crystal  space group  theory  result
CsCl-type AlSc  -  PBEsol  conventional cell volume 37.42 Å³; number of formula units Z 1
AsGe3Ru8ScTi2V  P4/mmm, tetragonal  r2SCAN  conventional cell volume (Z = 1) 221.9 Å³
YTa3V2Fe12  I-4m2  r2SCAN  conventional cell volume 493.9 Å³; number of atoms in the cell 36; volume per atom 13.72 Å³
Ag16Ca7PdTe16  C2/m, monoclinic  HSEsol  conventional cell volume (Z = 2) 2096 Å³; volume per atom 26.20 Å³
Mo3N4W  Pmm2, orthorhombic  MACE-MPA-0 (machine-learned potential)  conventional cell volume (8 atoms) 79.14 Å³; volume per atom 9.893 Å³
Si3SnV4W4  P-43m, cubic  PBE  conventional cell volume 216.1 Å³; number of formula units Z 1
PtCoO2  R-3m  PBEsol  conventional cell volume (hexagonal axes) 121.0 Å³; number of atoms in the cell 12
Sc3BiSb2  Cmcm  r2SCAN  conventional cell volume (24 atoms) 636.5 Å³; volume per atom 26.52 Å³
C7H6N4Se  P-1  r2SCAN+rVV10  conventional cell volume (Z = 2) 386.5 Å³
KNa3Pa4O12  Im-3  r2SCAN  conventional cell volume 598.4 Å³; number of formula units Z 2; volume per atom 14.96 Å³
KCaWNbO6  F-43m  PET-OMat-S (machine-learned potential)  conventional cell volume (Z = 4) 532.7 Å³
Ca5Pb3  P6_3/mcm, hexagonal  r2SCAN  conventional cell volume (Z = 2) 530.4 Å³; volume per atom 33.15 Å³
Ag6Pt5  C2/m, monoclinic  PBEsol  conventional cell volume (Z = 2) 347.4 Å³
AgAuBi2K4  C2/m, monoclinic  PET-OMat-S+D3(BJ) (machine-learned potential)  conventional cell volume (16 atoms) 544.3 Å³; volume per atom 34.02 Å³
BiMg2InN4  Pmn21  r2SCAN  conventional cell volume 234.2 Å³; number of formula units Z 2
Ag3Ba4F11  Immm, orthorhombic  r2SCAN+rVV10  conventional cell volume 601.9 Å³; number of atoms in the cell 36
PdTe2  Pa-3, cubic  PET-MAD-S 1.6 (machine-learned potential)  conventional cell volume 303.4 Å³; number of atoms in the cell 12; volume per atom 25.29 Å³
Ba3N  P63/mcm  r2SCAN+rVV10  conventional cell volume 357.4 Å³; number of formula units Z 2
Ag3Co5  Pmm2, orthorhombic  PET-OMat-S (machine-learned potential)  conventional cell volume (Z = 1) 108.8 Å³
PSnSr  P4/nmm, tetragonal  PBEsol  conventional cell volume (Z = 2) 166.3 Å³
C6H6BrCdNO3  P-1, triclinic  r2SCAN+rVV10  conventional cell volume (Z = 2) 424.4 Å³
FrRb3Se2  P-4m2, tetragonal  PBEsol  conventional cell volume (6 atoms) 264.7 Å³
B42BaMg30  P3, trigonal  r2SCAN  conventional cell volume (73 atoms) 862.1 Å³
N2SnTi5  Cmmm, orthorhombic  r2SCAN  conventional cell volume 222.7 Å³; number of formula units Z 2; volume per atom 13.92 Å³
NbSn2Te6  P6_3/mmc, hexagonal  r2SCAN+rVV10  conventional cell volume (18 atoms) 557.6 Å³
C15 LaRh2  Fd-3m, cubic  vdW-DF3-opt1  conventional cell volume 442.9 Å³; number of atoms in the cell 24
Br5Na2Sb  C2, monoclinic  r2SCAN+rVV10  conventional cell volume 498.9 Å³; number of atoms in the cell 16
Li10N3I  P-6m2  r2SCAN  conventional cell volume (Z = 1) 186.9 Å³; volume per atom 13.35 Å³
ClHNa2O  P4mm, tetragonal  rVV10  conventional cell volume 77.09 Å³; number of formula units Z 1
wurtz-stannite AgCd2GaSe4  Pmn21  HISS  conventional cell volume (Z = 2) 426.4 Å³
BaCo4Pt2  P4_2/mnm, tetragonal  r2SCAN  conventional cell volume (14 atoms) 239.5 Å³
HgS  P4_2/mnm, tetragonal  TM  conventional cell volume (8 atoms) 217.7 Å³